Calculated properties

LiScF4 (space group R-3m) was studied in LDA, where its volume of the conventional unit cell (hexagonal axes) equals 186.4 Å³ and its number of formula units Z equals 3. Within r2SCAN+rVV10, NbRh3 (space group Pm-3m) is found to have a volume of the conventional unit cell (4 atoms) of 57.28 Å³. Within MACE-MPA-0 (machine-learned potential), V$_{2}$IrTe$_{6}$ (space group C2/m, monoclinic) is found to have a volume of the conventional unit cell (18 atoms) of 456.5 Å³ and a volume per atom of 25.36 Å³. chalcopyrite CdGeP2 (space group I-42d) was studied in HSE06, where its volume of the conventional unit cell (Z = 4) equals 359.3 Å³. Within BEEF-vdW, TiMn (space group P4/nmm, tetragonal) (remark: doubtful: it relaxed to a cell whose proportions differ from the given one's by over 8%) is found to have a volume of the conventional unit cell of 54.30 Å³ and a number of formula units Z of 2. Pb3CdSe4 (space group R-3m) was studied in r2SCAN+rVV10, where its volume of the conventional unit cell (hexagonal axes, Z = 3) equals 653.8 Å³. Within r2SCAN, bixbyite-type Fe$_{2}$O$_{3}$ is found to have a volume of the conventional unit cell (Z = 16) of 824.0 Å³. Ga4Al2N4SbP (space group Cm) was studied in r2SCAN+SOC, where its volume of the conventional unit cell (Z = 2) equals 351.1 Å³ and its volume per atom equals 14.63 Å³. Within MS2, Ti3Sn (space group Pm-3m) is found to have a volume of the conventional unit cell of 70.64 Å³, a number of formula units Z of 1 and a volume per atom of 17.66 Å³. TiCo$_{6}$Ge$_{3}$Si$_{3}$ (space group P3m1, trigonal) was studied in PBE, where its volume of the conventional unit cell equals 160.9 Å³ and its number of formula units Z equals 1. Within MACE-MPA-0 (machine-learned potential), Sn$_{4}$SSe$_{3}$ (space group C2/m, monoclinic) is found to have a volume of the conventional unit cell of 432.9 Å³ and a number of atoms in the cell of 16. Ba$_{5}$Ga$_{6}$ (space group P-6m2, hexagonal) was studied in r2SCAN, where its volume of the conventional unit cell equals 338.3 Å³ and its number of atoms in the cell equals 11.